DFT results

We ran r²SCAN+rVV10 on Rb2TiSeS2 (P-1) and found that its computed bandgap is 1.59 eV. We ran r²SCAN+SOC on orthorhombic LiSiON (Pca2$_1$, orthorhombic) and found that its valence-band spin splitting is 0.00 meV and its conduction band spin-splitting energy is 0.00 meV. We ran r2SCAN on monoclinic La$_8$PdAg$_2$ (C2/m, monoclinic) and found that its width of the hyperbolic frequency range is 0.00 eV and its mean interband ε″ (800–2500 nm) is 54. We ran r2SCAN on UAu2In (Fm-3m) and found that its average volume of uranium atoms by Bader partitioning is 20.2 Å³, its average volume of gold atoms by Bader partitioning is 23.9 Å³ and its average volume of indium atoms by Bader partitioning is 19.6 Å³. We ran r2SCAN on orthorhombic Cs$_2$AuCl (Cmcm, orthorhombic) and found that its min. optical phonon freq. at Γ (imag. as negative) is 15.90 cm-1. When spinel MgCr$_2$O$_4$ is calculated with r²SCAN+U, the Pugh ratio (K/G) is 2.44, the longitudinal elastic wave velocity (v$_l$) is 8.11 km/s, the S-wave velocity V$_S$ is 4.18 km/s, the mean sound speed is 4.68 km/s, the θ$_{Debye}$ is 639 K and the lower limit of lattice thermal conductivity is 1.9 W/(m K). When orthorhombic Ta$_2$WSi$_6$ (C222, orthorhombic) is calculated with r2SCAN, the ε$_2$ at 3 eV excluding the intraband (Drude) term is 23 and the ε$_2$ at 5 eV excluding the intraband (Drude) term is 22. We ran r2SCAN on orthorhombic La$_2$NiAu$_3$ (Pmm2, orthorhombic) and found that its ε$_2$ at 0.5 eV excluding the intraband (Drude) term is 56, its ε$_2$ at 0.75 eV excluding the intraband (Drude) term is 37, its ε$_2$ at 1 eV excluding the intraband (Drude) term is 27, its ε$_2$ at 1.25 eV excluding the intraband (Drude) term is 24, its ε$_2$ at 1.5 eV excluding the intraband (Drude) term is 20 and its ε$_2$ at 2 eV excluding the intraband (Drude) term is 13. When CaNb2O(P4O13)(P2O7) (C2/m) is calculated with r2SCAN, the energy above the hull (EAH) is 0.0 meV atom⁻¹, the cohesive energy is 5.75 eV/atom and the theoretical density is 2.83 g cm⁻³. We ran r2SCAN on tetragonal Pd$_8$Au$_2$As (P4/mmm, tetragonal) and found that its average volume of palladium atoms by Bader partitioning is 15.6 Å³, its average volume of gold atoms by Bader partitioning is 17.5 Å³ and its average volume of arsenic atoms by Bader partitioning is 13.6 Å³. We ran AM05 on K2Zn(CN)4 (Fd-3m) and found that its rigidity modulus μ of the isotropic aggregate is 4.86 GPa, its aggregate Young's modulus is 13.1 GPa, its ν (polycrystalline) is 0.352, its C$_{11}$ is 22.9 GPa, its C$_{12}$ is 10.8 GPa and its C$_{13}$ is 10.8 GPa. We ran PET-OMat-S (machine-learned potential) on monoclinic BaHfAsPO$_8$ (Cm, monoclinic) (+2.4% biaxial strain in the (100) plane) and found that its atomic volume is 16.5 Å³/atom. We ran r²SCAN+rVV10 on tetragonal La$_4$Ni$_3$Sb$_8$ (P$\bar{4}$m2, tetragonal) and found that its computed E$_g$ (with SOC) is 0.00 eV. We ran r²SCAN+rVV10 on a GaP(111)B/Pr$_2$O$_2$S(0001) junction and found that its interface separation energy is 1.06 J/m^2, its shortest interatomic distance across the interface is 1.82 Å and its interface dipole is 0.60 eV. When pyrochlore Y2Hf2O7 (Fd-3m) is calculated with r2SCAN, the atomic volume is 13.0 Å³/atom. When interstitial Al in 2H-WSe2 (P63/mmc) is calculated with HSE06 (remark: further charges may be stable), the zero-phonon line for electron capture in charge state +2 is 1.17 eV, the reorganisation energy λ for electron capture by a centre of charge +2 is 0.05 eV, the emission peak energy for radiative electron capture in charge state +2 is 1.12 eV and the emission FWHM at 300 K for electron capture in charge state +2 is 0.12 eV. We ran r²SCAN+SOC on electrons in Cu2MgGeSe4 (I-42m) (remark: The undoped crystal's own electrons and holes change the coefficient by 10 μV/K or more up to 10¹⁸ per cm³ at 600 K and up to 10¹⁹ at 900 K, and the second set's often at heavier doping and lower temperature too. Those values hang on the gap, and on giving electrons and holes the same relaxation time. r2SCAN usually makes a gap too narrow. HSE06 gives these bands a gap of 1.15 eV) and found that its Seebeck coefficient α for a doping density of 1e+18/cm³ at 600 K is -299 μV/K, its Seebeck coefficient α for a doping density of 1e+19/cm³ at 600 K is -158 μV/K and its Seebeck coefficient α for a doping density of 1e+20/cm³ at 600 K is -106 μV/K. We ran r²SCAN+rVV10 with HSE06 band edges on a BaCu$_2$Se$_2$(001)/RbErO$_2$(10$\bar{1}$4) junction (remark: 4f levels left out) and found that its ΔE$_v$ (BaCu$_2$Se$_2$ relative to RbErO$_2$) is 1.96 eV and its ΔE$_c$ (BaCu$_2$Se$_2$ relative to RbErO$_2$) is -1.44 eV. When orthorhombic BaAc$_2$NpN$_5$ (Immm, orthorhombic) is calculated with r²SCAN shifted to the HSE06 gap, the computed energy difference ΔE (absorption onset minus band gap) is 0.30 eV, the energy at which direct absorption first reaches 10 per micrometre is 2.28 eV, the absorption coefficient at 589 nm from direct transitions is 5.4 per μm and the limiting efficiency of a 0.5-micrometre-thick solar cell based on the direct absorption spectrum is 24.3 %. When monoclinic Cu$_3$In$_2$GaSe$_6$ (C2, monoclinic) is calculated with r2SCAN, the elastic stiffness C44 is 36.3 GPa, the elastic stiffness C55 is 15.7 GPa, the elastic stiffness C66 is 36.2 GPa, the elastic stiffness C15 is -0.3 GPa, the elastic stiffness C25 is 0.0 GPa and the elastic stiffness C35 is 0.3 GPa. We ran r²SCAN+U on orthorhombic FeSbO$_3$ (Cmc2$_1$, orthorhombic) and found that its max. atomic moment is 3.79 Bohr magnetons, its magnetic polarization J is 0.00 T and its energetic preference for ferromagnetism over the lowest-lying alternative ordering is -144 meV per magnetic atom. When monoclinic K$_3$Tl$_2$AgBr$_6$ (C2/m, monoclinic) is calculated with r²SCAN+rVV10, the atomic volume is 33.1 Å³/atom. When tetragonal Fr$_3$GeF$_7$ (P4/mbm, tetragonal) is calculated with r2SCAN, the average volume of francium atoms by Bader partitioning is 38.9 Å³, the average volume of germanium atoms by Bader partitioning is 5.4 Å³ and the average volume of fluorine atoms by Bader partitioning is 15.7 Å³. When rhombohedral ZrMo$_4$ (R$\bar{3}$m, rhombohedral) is calculated with r2SCAN, the min. optical phonon freq. at Γ (imag. as negative) is 189.6 cm-1.